First-principles data

formula & symmetry & theory & mean atomic volume [Å³ per atom] \\
\hline
PAt$_{3}$O$_{4}$ & Cccm & r2SCAN+rVV10 & 28 \\
Zn2AuAlSe4 & I-42m & DFT (r2SCAN) & 23 \\